compound, space group, system, method, remark, result
Ti2TaGe, P4/mmm, -, DFT (r2SCAN), "metallic, and in good metals electrons carry most of the heat", bulk over shear modulus 3.21; longitudinal sound speed 4.89 km/s; transverse sound speed 2.29 km/s; mean sound speed 2.58 km/s; Debye temperature 303 K; minimum lattice thermal conductivity 0.82 W/(m K)
Ti10CdIn, C2/m, -2% axial strain in the [100] direction, DFT (r2SCAN), -, volume 18 Å³/atom
Mg2YPd2, I4/mmm, -, DFT (LDA), -, density of states within about 0.2 eV of the Fermi level 0.482 states/eV per atom
Ho2ReC2, Pnma, -, DFT (r2SCAN), -, mean interband ε2 from 800 to 2500 nm 18
AgCuAl2Te4, I-42m, tellurium vacancy, r2SCAN+rVV10 with HSE06 band edges, -, unpaired electrons (charge 0) 0.00; unpaired electrons (charge -1) 1
AgZn2InS4, I-42m, "silver vacancy, growth conditions most conducive to defect formation", r2SCAN with HSE06 band edges, -, formation energy with Fermi level at valence band top (charge +1) 2.17 eV; formation energy with Fermi level at valence band top (charge 0) 1.40 eV; formation energy with Fermi level at valence band top (charge -1) 1.52 eV
interface between V(110) and ZrO2(−111) (baddeleyite structure), -, -, r2SCAN+rVV10 with HSE06 band edges, -, electron barrier 1.31 eV
BaAs, P-6m2, -, hybrid DFT (HSE06), -, calculated band gap 0.9 eV